DFT results

Compound & Space group & System & Method & Remark & Result & expt. \\
\hline
NiRu3Ti4 & Pmmm, orthorhombic & - & r2SCAN & - & energy above the convex hull 31 meV atom⁻¹; crystal binding energy relative to isolated atoms 5.98 eV/atom; total density of states (TDOS) at EF 0.35 per eV per atom; γ_band 6.56 mJ/(mol K²); theoretical density 8.08 g/cc & - \\
Ba2S8Sn3 & C2/m, monoclinic & - & r2SCAN+rVV10 & - & 50 K vibrational entropy 57 J/(mol K); 100 K vibrational entropy 155 J/(mol K); 200 K vibrational entropy 320 J/(mol K); 298 K vibrational entropy 434 J/(mol K); 600 K vibrational entropy 651 J/(mol K); 1000 K vibrational entropy 815 J/(mol K) & - \\
Pd8Ru & I4/mmm, tetragonal & - & r2SCAN & - & energy above the convex hull 36 meV atom⁻¹; crystal binding energy relative to isolated atoms 4.31 eV/atom; total density of states (TDOS) at EF 0.93 per eV per atom; γ_band 19.71 mJ/(mol K²); theoretical density 11.74 g/cc & - \\
ScV2 & I4/mmm, tetragonal & - & r2SCAN & - & energy above the convex hull 104 meV atom⁻¹; crystal binding energy relative to isolated atoms 4.35 eV/atom; total density of states (TDOS) at EF 1.27 per eV per atom; γ_band 9.00 mJ/(mol K²); theoretical density 4.67 g/cc & - \\
CaPd2Al2 & I4/mmm & - & r2SCAN & - & energy above the convex hull 47 meV atom⁻¹; crystal binding energy relative to isolated atoms 4.28 eV/atom; total density of states (TDOS) at EF 0.48 per eV per atom; γ_band 5.70 mJ/(mol K²); theoretical density 5.39 g/cc & - \\
As6Ca4Ir7 & Im-3m, cubic & - & r2SCAN & - & energy above the convex hull 8 meV atom⁻¹; crystal binding energy relative to isolated atoms 5.18 eV/atom; total density of states (TDOS) at EF 0.45 per eV per atom; γ_band 18.2 mJ/(mol K²); theoretical density 11.19 g/cc; ΔEf with SOC -0.721 eV/atom & - \\
Ti2Cu2Zn & I4/mmm & - & r2SCAN & - & energy above the convex hull 49 meV atom⁻¹; crystal binding energy relative to isolated atoms 3.86 eV/atom; total density of states (TDOS) at EF 0.39 per eV per atom; γ_band 4.60 mJ/(mol K²); theoretical density 6.80 g/cc & - \\
AuBTaTi & Cmcm, orthorhombic & - & r2SCAN, harmonic, at constant volume & - & r²SCAN-calculated harmonic lattice heat capacity Cv at 298 K 84.4 J/(mol K) & - \\
RuY3Zn2 & P4/mmm, tetragonal & - & PBEsol+DMFT & - & γ 11.892 mJ/(mol K²) & - \\
LiPSe4Zn & I-4, tetragonal & - & r2SCAN+rVV10 & - & CV at 50 K 56.0 J/(mol K); CV at 100 K 99.4 J/(mol K); CV at 200 K 142.1 J/(mol K); CV at 298 K 157.5 J/(mol K); CV at 600 K 170.1 J/(mol K); CV at 1000 K 172.9 J/(mol K) & - \\
Cu3AuGe & Cmcm & - & r2SCAN & - & energy above the convex hull 89 meV atom⁻¹; crystal binding energy relative to isolated atoms 3.74 eV/atom; total density of states (TDOS) at EF 0.27 per eV per atom; γ_band 3.15 mJ/(mol K²); theoretical density 11.09 g/cc; ΔEf with SOC 0.050 eV/atom & - \\
Mn3O8P2 & P21/c, monoclinic & - & r2SCAN+U & - & 50 K vibrational entropy 17 J/(mol K); 100 K vibrational entropy 62 J/(mol K); 200 K vibrational entropy 159 J/(mol K); 298 K vibrational entropy 238 J/(mol K); 600 K vibrational entropy 417 J/(mol K); 1000 K vibrational entropy 569 J/(mol K) & Mn3O8P2 (phase not stated): standard entropy 300 J/(mol K) (298 K) \\
MgNZr3 & Pm-3m, cubic & element: Zr & r2SCAN, harmonic, at constant volume & - & r²SCAN-calculated harmonic lattice heat capacity Cv at 298 K 109.5 J/(mol K) & - \\
ClH3Rb4 & Pm-3m, cubic & - & r2SCAN & - & mean linear expansion coefficient α at 300 K 34.04 ppm/K; macroscopic Grüneisen parameter at 300 K 1.221; Cp(300 K) 178.80 J/(mol K); 298.15 K entropy 297.20 J/(mol K) & - \\
PtSnTa6 & Pm-3, cubic & - & r2SCAN & - & energy above the convex hull 58 meV atom⁻¹; crystal binding energy relative to isolated atoms 7.30 eV/atom; total density of states (TDOS) at EF 1.26 per eV per atom; γ_band 23.84 mJ/(mol K²); theoretical density 16.25 g/cc; ΔEf with SOC -0.239 eV/atom & - \\
ordered Hf0.75Zr0.25 & Imm2, orthorhombic & - & r2SCAN & - & energy above the convex hull 18 meV atom⁻¹; crystal binding energy relative to isolated atoms 6.19 eV/atom; total density of states (TDOS) at EF 0.65 per eV per atom; γ_band 1.53 mJ/(mol K²); theoretical density 11.49 g/cc; ΔEf with SOC 0.005 eV/atom & - \\
Au3Cu3Pd2 & Immm, orthorhombic & - & r2SCAN & - & energy above the convex hull 40 meV atom⁻¹; crystal binding energy relative to isolated atoms 3.86 eV/atom; total density of states (TDOS) at EF 0.39 per eV per atom; γ_band 7.36 mJ/(mol K²); theoretical density 14.06 g/cc; ΔEf with SOC -0.098 eV/atom & - \\
CdNi3 & P63/mmc, hexagonal & - & PBEsol+DMFT & - & γ 46.60 mJ/(mol K²) & - \\
AlCoIr4Pt6 & Amm2, orthorhombic & - & PBEsol+DMFT & not the ground state & γ 68.64 mJ/(mol K²) & - \\
Ag3Ca4In & Pmm2, orthorhombic & - & r2SCAN & - & energy above the convex hull 28 meV atom⁻¹; crystal binding energy relative to isolated atoms 2.77 eV/atom; total density of states (TDOS) at EF 0.66 per eV per atom; γ_band 12.48 mJ/(mol K²); theoretical density 4.49 g/cc & - \\
PdV & P4/mmm, tetragonal & - & r2SCAN & - & energy above the convex hull 37 meV atom⁻¹; crystal binding energy relative to isolated atoms 4.61 eV/atom; total density of states (TDOS) at EF 1.09 per eV per atom; γ_band 5.16 mJ/(mol K²); theoretical density 9.02 g/cc & - \\
AlC2N2V3 & P-6m2, hexagonal & - & PBEsol+DMFT & - & γ 18.432 mJ/(mol K²) & - \\
Cl9Rb3Ru2 & P63/mmc, hexagonal & - & r2SCAN+rVV10 & - & CV at 50 K 126 J/(mol K); CV at 100 K 224 J/(mol K); CV at 200 K 302 J/(mol K); CV at 298 K 326 J/(mol K); CV at 600 K 343 J/(mol K); CV at 1000 K 347 J/(mol K) & - \\
SbTeSe4 & P2/m & - & a learned potential, harmonic, at constant volume, without any electrons' part, on a structure that the potential relaxed and DFT didn't & - & harmonic heat capacity at 298 K by a learned potential 145.8 J/(mol K) & - \\